- CaFeInO₄ (Cmcm): hybrid DFT (HSE06) calculated VBM–CBM gap 3.1 eV
- Ge2IF3 (C2221): r2SCAN+rVV10 convex hull distance ΔE_hull 46 meV atom⁻¹, atomization energy per atom 3.74 eV per atom, theoretical density 4.51 g/cc, DFT+SOC formation energy -1.692 eV per atom
- Sr₂Pt₇Al₁₂ (P6̄): DFT (r2SCAN) ΔEf -1.0 eV per atom
- M-yttrium tantalate, tantalum on the yttrium site (Ta_Y): r2SCAN with HSE06 band edges unpaired electron count at charge +2 0.00, unpaired electron count at charge +1 1, unpaired electron count at charge -1 1, unpaired electron count at charge -2 0.00, unpaired electron count at charge -4 0.00
- strontium cyanamide (011̄2)/silicon(110) junction: r2SCAN+rVV10 ideal work of separation 1.23 J/m2, closest atomic contact across the interface 1.96 Å, interface dipole -3.48 eV
- Tl₂CuAsCl₆ (Fm3̄m): DFT (r2SCAN) convex hull distance ΔE_hull 28 meV atom⁻¹, atomization energy per atom 2.79 eV per atom, theoretical density 5.13 g/cc, DFT+SOC formation energy -0.874 eV per atom
- BaSr₂GaO₄F (I4/mcm), neutral vacancy on the oxygen sublattice (V_O), O-rich: DFT (r2SCAN) energy of formation 5.2 eV
- SrHg₃ (P6₃/mmc), substitutional barium on the strontium site (Ba_Sr), 25% Ba: TM near-Fermi-level density of states (DOS, window half-width ≈ 0.4 eV) 0.537 states/eV per atom
- sillenite Bi₁₂GeO₂₀, n-type carriers: r2SCAN+SOC thermoelectric power (TEP) at 900 K with doping of 1e+18 per cubic centimetre -681 μV/K, thermoelectric power (TEP) at 900 K with doping of 1e+19 per cubic centimetre -483 μV/K, thermoelectric power (TEP) at 900 K with doping of 1e+20 per cubic centimetre -287 μV/K, thermoelectric power (TEP) at 900 K with doping of 1e+21 per cubic centimetre -106 μV/K
- Gd₂MoO₃(SeO₃)₃ (P1̄), at 600 K: DFT (r2SCAN) 50% thermal conductivity accumulation frequency at 100 nm grain size 48 cm⁻¹, 90% thermal conductivity accumulation frequency at 100 nm grain size 139 cm⁻¹
- MgCdS2 (Cm): DFT (r2SCAN) phonon free energy Fph(50 K) 38 meV atom⁻¹, phonon free energy Fph(100 K) 35 meV atom⁻¹, phonon free energy Fph(200 K) 17 meV atom⁻¹, phonon free energy Fph(298 K) -10 meV atom⁻¹, phonon free energy Fph(600 K) -135 meV atom⁻¹, phonon free energy Fph(1000 K) -359 meV atom⁻¹
- double perovskite barium yttrium ruthenate: r2SCAN+SOC O orbital moment for magnetization along the c axis 0.003 μB, μ_orb of O (spins ∥ a) 0.003 μB
- La₃InTe₆ (Cmc2₁), (021)-oriented surface: r2SCAN+rVV10 surface formation energy 0.5 J/m2
- Ba₂SrAs₂ (P3̄m1): DFT (PBEsol) K0 34 GPa
- BaNb₄O₆(001)/tungsten diselenide (0001) junction: r2SCAN+rVV10 (remark: this method failed a lab check: work of separation) ideal work of separation 0.74 J/m2
- antimony pentachloride (P6₃/mmc), at 1.5 GPa: HSE06+D3 length of lattice vector a 7.198 Å, c-axis length 7.722 Å, theoretical density 2.866 g/cc, nearest-neighbor distance averaged over all atoms 2.303 Å, shortest Sb–X distance (X in the first shell) 2.286 Å, longest Sb–X distance (X = first-shell neighbor) 2.337 Å; vs lab value: SbCl5 (hexagonal, P63/mmc) at ambient pressure: a = 7.49, c = 8.01 Å
- Ba₅SrZn₄ (P4/mmm): DFT (r2SCAN) avg. Bader charge (Ba) 0.96 e, avg. Bader charge (Sr) -0.17 e, avg. Bader charge (Zn) -1.16 e
- Zn2Hg2SSe3 (R3m): DFT (PBEsol) (remark: without LO-TO splitting) maximum zone-center phonon frequency (no LO-TO splitting) 305 cm⁻¹
- HgZnTeS (R3m), (01-18) surface: DFT (r2SCAN) surface formation energy 0.3 J/m2
- ZrNi₄Sb (F4̄3m), +1.2% biaxial strain in the (001) plane: DFT (r2SCAN) magnetic moment 0.2 μB per atom
- IrSn₃Ge (C2/m), Ir-193 Mossbauer data: DFT (r2SCAN) iridium isomer shift referenced to metallic iridium -0.11 mm/s
- NiInSn (I4/mmm): hybrid DFT (HSE06) K0 90 GPa
- (O₂)Bi₂F₇ (C2/m): r2SCAN+rVV10 N(EF) 0.47 per eV per atom
- SrPdZnGa (R3m): TM (remark: doubtful: it includes the strain energy of another functional's geometry) ΔEf -0.5 eV per atom
- FeSi2 (Cmce): HSE06+D3 calculated smallest direct gap 1.87 eV; vs lab value: smallest direct gap = 0.87 eV (β, 298 K, optical measurements)
- Ba₈Ni₂Cu (C2/m): DFT (r2SCAN) resistivity × MFP, worst axis 53.0 ×10⁻¹⁶ Ω m², spin polarisation of the current -8 %
- MgPbF₆ (R3̄): DD-r2SCANH calculated direct gap Eg,dir 8.671 eV
- Ti₂Ru₅GeB₂ (P4/mbm): DFT (r2SCAN) interband imaginary permittivity ε″ at 3 eV 28, interband imaginary permittivity ε″ at 5 eV 11
- Cs₃Y₂Br₉ (R3̄c), (112̄0)-oriented surface, outermost layer 2 Br, subsurface 2 Cs: r2SCAN+rVV10 outward shift δz of outer Br atoms with respect to mid-slab -0.02 Å
- La₃Co₃Al (Cmcm): DFT (r2SCAN) Co–Co nearest-neighbor distance 2.34 Å, NN Co–Al separation 2.52 Å, NN La–Co separation 2.85 Å
- beta-gallium oxyhydroxide: DFT (r2SCAN) m*h,∥c 1.3 m₀, hole effective mass along the a axis 6.0 m₀, hole mass along the b-axis 12 m₀
- chalcopyrite zinc silicon phosphide (I4̄2d), substitutional arsenic on the silicon site (As_Si): DD-RSH-CAM trap level Et − Ev (0/+1) 1.62 eV, trap depth Ec − Et (0/+1) 0.41 eV, trap level Et − Ev (−1/0) 1.98 eV, trap depth Ec − Et (−1/0) 0.05 eV